Simulation summary

Formula  Space group  Functional  Result
ZnVF6  #149  MACE-MPA-0 (machine-learned potential)  C44 25.64 GPa; polycrystalline Poisson's ratio ν (Hill average) 0.298; isotropic aggregate VP 4.688 km s⁻¹; polycrystalline shear wave velocity 2.513 km s⁻¹; elastic Debye temperature θD 357.3 K
Ga2Al2SbAs3  P3m1  PBEsol  C44 28.41 GPa; polycrystalline Poisson's ratio ν (Hill average) 0.271; calculated Vickers hardness (empirical relation) 5.168 GPa; isotropic aggregate VP 4.858 km s⁻¹; polycrystalline shear wave velocity 2.723 km s⁻¹; elastic Debye temperature θD 311.6 K
BaLaAg2Sb2  #164  PET-MAD-S 1.6 (machine-learned potential)  C44 26.20 GPa; polycrystalline Poisson's ratio ν (Hill average) 0.281; isotropic aggregate VP 3.415 km s⁻¹; polycrystalline shear wave velocity 1.886 km s⁻¹; elastic Debye temperature θD 202.5 K
MnAgIn2Te4  #121  PET-OMat-S (machine-learned potential)  C44 14.18 GPa; polycrystalline Poisson's ratio ν (Hill average) 0.370; isotropic aggregate VP 2.863 km s⁻¹; polycrystalline shear wave velocity 1.300 km s⁻¹; elastic Debye temperature θD 133.1 K
Ta2Pd  P4/nmm  EAM (force field)  C44 82.37 GPa; polycrystalline Poisson's ratio ν (Hill average) 0.360; isotropic aggregate VP 4.085 km s⁻¹; polycrystalline shear wave velocity 1.910 km s⁻¹; elastic Debye temperature θD 246.9 K
La2AuZnGe2  #187  PET-MAD-S 1.6 (machine-learned potential)  C44 39.29 GPa; maximum zone-centre phonon frequency ω_max of the modelled cell 205.4 cm-1; polycrystalline Poisson's ratio ν (Hill average) 0.257; isotropic aggregate VP 3.922 km s⁻¹; polycrystalline shear wave velocity 2.244 km s⁻¹; elastic Debye temperature θD 258.6 K
CdPtSn  #216  PBEsol  C44 27.45 GPa; ħω_p (directional average) 7.430 eV; ρ × λ (directional average) 9.556 10⁻¹⁶ Ω m²; polycrystalline Poisson's ratio ν (Hill average) 0.390; isotropic aggregate VP 3.596 km s⁻¹; polycrystalline shear wave velocity 1.527 km s⁻¹
Hf3Cr2C4N  #160  MACE-MPA-0 (machine-learned potential)  C44 156.5 GPa; polycrystalline Poisson's ratio ν (Hill average) 0.243; isotropic aggregate VP 6.409 km s⁻¹; polycrystalline shear wave velocity 3.732 km s⁻¹; elastic Debye temperature θD 557.5 K